DFT results

Li₄EuN₂ (space group I4₁/amd, tetragonal) by r2SCAN meta-GGA => Eu-5d N(E_F) per eV per Eu atom 0.012, Eu-4f N(E_F) per eV per Eu atom 0.71, N-2p N(E_F) per eV per N atom 0.009
Sc₆RhSn₂ (space group P-62m, hexagonal) by r2SCAN meta-GGA => magnetization M 0.33 μ_B/atom
TaSe₃ (space group P2₁/m, monoclinic) by HSE06 with spin–orbit coupling => intrinsic σ/τ at 300 K 4.5 ×10¹⁸ per Ω m s, intrinsic σ/τ at 600 K 8.5 ×10¹⁸ per Ω m s, intrinsic σ/τ at 900 K 12 ×10¹⁸ per Ω m s
TaNbMoCr (space group F-43m) by r2SCAN meta-GGA => magnetization M 0.00 μ_B/atom
Li4Np3S8 (space group R-3m) by r²SCAN shifted to the HSE06 gap => refractive index in the long-wavelength limit 2.30, ε_∞ 5.28, refractive index n (λ = 589 nm) 2.46, Δn (long-wavelength limit) 0.224, birefringence at 589 nm 0.322, energy at which direct absorption first reaches 1 per micrometre 2.53 eV
Mn₃B₇O₁₃I (space group F-43c, cubic) by r²SCAN+U => energy above the convex hull 0.0 meV/atom, ρ 4.09 g/cm^3, spin-orbit-corrected formation energy per atom -2.489 eV/atom
Ti₆IrPd (space group I4/mmm, tetragonal) by r2SCAN meta-GGA => density of states at the Fermi energy 1.02 per eV per atom
RbBa2Cr2F11 (space group I4/mmm) by r²SCAN+U => electron effective mass 5.20 m_e
DyAuIn (space group P-62m, hexagonal) by r2SCAN meta-GGA => superconducting transition temperature for μ* = 0.10 without 4f moments 0.00 K, superconducting transition temperature for μ* = 0.16 without 4f moments 0.00 K
V₂IrPt₅ (space group Amm2, orthorhombic) by r2SCAN meta-GGA => magnetization M 0.09 μ_B/atom
Pbam Y4C5(110) on Fm-3m NaH(100) by r²SCAN+rVV10 with HSE06 band edges (remark: this method failed a lab check: a barrier's change between two metals on one substrate) => electron Schottky barrier 1.30 eV, hole Schottky barrier 3.59 eV
Sr3MgP (space group Pm-3m) by r²SCAN+rVV10 => EFG tensor eigenvalue V_zz for Sr -15.5 ×10²¹ V/m², quadrupole asymmetry parameter for strontium 0.00, magnitude of C_Q(Sr) 114 MHz, highest-frequency Sr NQR line 19.0 MHz, EFG tensor eigenvalue V_zz for Mg 0.00 ×10²¹ V/m², EFG tensor eigenvalue V_zz for P 0.00 ×10²¹ V/m²